DFT results

WHfTiO6 (space group P312) by HISS -> unit-cell volume (9 atoms) 100.2 Å³, volume per atom 11.13 Å³
La2Pd2PBiO2 (space group #99) by HSE06 -> cell volume V (8 atoms) 157.1 Å³
Nb2Ir6Al3Si (space group I4mm) by PBEsol -> unit cell volume (Z = 2) 335.2 Å³
Ge2TeI2 (space group #164) by vdW-DF-cx -> volume of the unit cell (Z = 1) 157.2 Å³
TiIrO4 (space group #65) by r2SCAN -> unit-cell volume (12 atoms) 127.2 Å³, volume per atom 10.60 Å³
Zn2VN3 (space group #36) by r²SCAN+rVV10 -> cell volume 272.9 Å³, number of atoms in the cell 24, volume per atom 11.37 Å³
Li4Br3Cl (space group #221) by PBE -> unit cell volume 161.7 Å³, number of atoms in the cell 8
SnSi4CGe4 (space group #160) by GFN1-xTB (tight binding) -> volume of the conventional unit cell (hexagonal axes, Z = 3) 639.4 Å³
cubic indium nitride by PBEsol -> cell volume V (8 atoms) 123.5 Å³
FeSnCl4 (space group P21/c) by r²SCAN+U+rVV10 -> unit cell volume 601.9 Å³, number of formula units Z 4
NiVO4 (space group #15) by r²SCAN+U -> cell volume V (Z = 4) 268.1 Å³, volume per atom 11.17 Å³
Pd14Ni6Bi6Sb (space group #148) by PBE -> cell volume V (hexagonal axes, 81 atoms) 1376 Å³, volume per atom 16.99 Å³
KNb(BO3)2 (space group R-3) by r2SCAN -> cell volume V (hexagonal axes) 375.9 Å³, number of formula units Z 3
CsPtNiF6 (space group #74) by PBE+U -> conventional cell volume 620.6 Å³, number of atoms in the cell 36, volume per atom 17.24 Å³
CoNi4Au3 (space group #65) by PBEsol -> volume of the unit cell (16 atoms) 207.1 Å³
Li3Nb2BiO9 (space group P-3m1) by MACE-MPA-0 (machine-learned potential) -> cell volume V 202.9 Å³, number of atoms in the cell 15
Nb2B3S (space group P-3m1) by r2SCAN -> volume of the conventional unit cell (12 atoms) 142.2 Å³
BeCdSi2P4 (space group I-4) by r2SCAN -> cell volume (16 atoms) 302.1 Å³
ZrSi2O6 (space group #21) by PET-OMat-S (machine-learned potential) -> cell volume V (18 atoms) 313.7 Å³
Ti3Co2Ir3 (space group #189) by r2SCAN -> conventional cell volume (Z = 1) 109.3 Å³
Cs2PuBr4Cl2 (space group #12) by r²SCAN+rVV10 -> volume of the unit cell (18 atoms) 624.8 Å³
TaNb3 (space group #225) by PBE -> unit-cell volume 290.3 Å³, number of formula units Z 4, volume per atom 18.14 Å³
Ti4VSiSb2 (space group I4/mcm) by r2SCAN -> unit cell volume (Z = 4) 541.1 Å³, volume per atom 16.91 Å³
Pd9Si2 (space group Pnma) by r2SCAN -> cell volume V 640.2 Å³, number of atoms in the cell 44, volume per atom 14.55 Å³